Computed values

With r²SCAN, we obtain for Mo4Ir2PtAg [Pmm2] ((001) plane strained biaxially by +1.5%) a lattice constant a of 2.794 Å, a lattice constant b of 4.542 Å, a lattice constant c of 9.728 Å, a density of 14.41 g/cm³, a mean distance to the nearest neighbour of 2.767 Å and a shortest distance from Mo to its first shell of neighbours of 2.737 Å.